First-principles data

HSE06+D3 gives ZrSe2Cl2 (P-1, No. 2) a unit cell volume (10 atoms) of 260.9 Å³ and a volume per atom of 26.09 Å³. PBEsol gives Ba8Ag2AsP (C2/m, No. 12) a conventional cell volume of 1171 Å³ and a number of formula units Z of 2. HISS gives Cd2Mg3S2Te3 (R3m, No. 160) a conventional cell volume (hexagonal axes) of 891.1 Å³, a number of formula units Z of 3 and a volume per atom of 29.70 Å³. CHGNet 0.3.0 (machine-learned potential) gives cubic CsPbBr3 (Pm-3m, No. 221) a conventional cell volume (5 atoms) of 219.0 Å³. revPBE+D3(BJ) gives ordered HgSe0.8Te0.2 (I-4m2, No. 119) a unit cell volume (20 atoms) of 607.1 Å³ and a volume per atom of 30.36 Å³. PET-OMAD-S (machine-learned potential) predicts that ZrGe2 (P4/nmm, No. 129) has a conventional cell volume of 111.1 Å³, a number of formula units Z of 2 and a volume per atom of 18.52 Å³. r2SCAN predicts that Y2CrN (R-3m) has a unit cell volume (hexagonal axes) of 245.3 Å³, a number of atoms in the cell of 12 and a volume per atom of 20.45 Å³. PET-OMat-S (machine-learned potential) predicts that Ca2AgAuP2 (P-6m2, No. 187) has a unit cell volume of 127.3 Å³ and a number of atoms in the cell of 6. r2SCAN gives Ge2ON2 (P6_3/m, No. 176) a volume of the unit cell (30 atoms) of 506.1 Å³. r2SCAN predicts that β-SrSi2 (I41/amd) has a cell volume of 273.2 Å³, a number of formula units Z of 4 and a volume per atom of 22.77 Å³. MACE-MPA-0 (machine-learned potential) predicts that CoZnSn (Amm2, No. 38) has a volume of the unit cell (Z = 4) of 204.8 Å³ and a volume per atom of 17.07 Å³. r2SCAN gives Hf6CN2 (P-31m) a unit cell volume (9 atoms) of 142.1 Å³ and a volume per atom of 15.79 Å³. r2SCAN+D4 predicts that AlSiSe3 (P-31m, No. 162) has a unit cell volume (Z = 2) of 229.2 Å³ and a volume per atom of 22.92 Å³. r2SCAN+rVV10 gives CdC4O4·2H2O (P2_1/c, No. 14) a unit cell volume (Z = 4) of 586.2 Å³. PBE predicts that Al5InP2As3Sb (P1, No. 1) has a conventional cell volume (12 atoms) of 293.3 Å³ and a volume per atom of 24.44 Å³. LDA gives CsPbAlCl6 (P312, No. 149) a cell volume of 284.8 Å³ and a number of atoms in the cell of 9.